First-principles data

r²SCAN predicts that monoclinic Ca3P4O13 (space group C2/c) has a C46 of -10.6 GPa. r²SCAN shifted to the HSE06 gap gives trigonal Ce6MnSi2S14 (space group P3) a calculated absorption onset relative to the band gap of 0.09 eV, a direct absorption onset at α = 10 μm⁻¹ of 3.17 eV, an absorption coefficient at 589 nm from direct transitions of 0.00 per μm and a limiting efficiency of a 0.5-micrometre-thick solar cell based on the direct absorption spectrum of 11.1 %. r²SCAN shifted to the HSE06 gap predicts that cubic double perovskite Ba2LuBiO6 has a direct absorption onset at α = 10 μm⁻¹ of 4.20 eV, an absorption coefficient at 589 nm from direct transitions of 0.00 per μm and a limiting efficiency of a 0.5-micrometre-thick solar cell based on the direct absorption spectrum of 0.9 %. r²SCAN+rVV10 gives Cs2La10Co2I17 (space group C2/m) a spacing between the uppermost valence band and the next one of like spin of 0.23 eV. r²SCAN predicts that PdCuAu (space group Cmcm) has an Im ε_inter at ħω = 0.5 eV of 28, an Im ε_inter at ħω = 0.75 eV of 18, an Im ε_inter at ħω = 1 eV of 21, an Im ε_inter at ħω = 1.25 eV of 23, an Im ε_inter at ħω = 1.5 eV of 21 and an Im ε_inter at ħω = 2 eV of 16. r²SCAN gives γ-Ca2GeO4 a per-axis rms displacement of Ca atoms from equilibrium at 0 K of 0.047 Å, a per-axis rms displacement of Ge atoms from equilibrium at 0 K of 0.036 Å and a per-axis rms displacement of O atoms from equilibrium at 0 K of 0.057 Å. r²SCAN gives cubic PtZnBi (space group F-43m) a real relative permittivity (n² − k²) at 633 nm of 2.4 and an imaginary part of the dielectric constant at a wavelength of 633 nm of 18. rev-vdW-DF2 predicts that rhombohedral Ni3Se4 (space group R-3m) has an E_f of -0.3 eV atom⁻¹. r²SCAN predicts that a (104)-oriented tetragonal CoCu3Al4 surface (space group P4/mmm) (outermost layer CoCu3Al4, subsurface CoCu3Al4) has a displacement of surface cobalt atoms away from the middle of the slab of -0.12 Å. r²SCAN predicts that orthorhombic MoRhP (space group Pnma) has an Im ε_inter at ħω = 0.5 eV of 38, an Im ε_inter at ħω = 0.75 eV of 37, an Im ε_inter at ħω = 1 eV of 39, an Im ε_inter at ħω = 1.25 eV of 35, an Im ε_inter at ħω = 1.5 eV of 29 and an Im ε_inter at ħω = 2 eV of 29. r²SCAN+rVV10 shifted to the HSE06 gap gives rhombohedral In2SeS (space group R3m) a static index of refraction (electronic only) of 3.48, an electronic contribution to the dielectric constant of 12.1, an index of refraction at 589 nm of 4.69, a double refraction at long wavelengths of 0.418, a birefringence Δn at 589 nm of 0.940 and a direct absorption onset at α = 1 μm⁻¹ of 1.28 eV. r²SCAN+rVV10 predicts that orthorhombic NiNTe (space group Immm) has a NN N–N separation of 1.10 Å and a NN Ni–Te separation of 2.47 Å.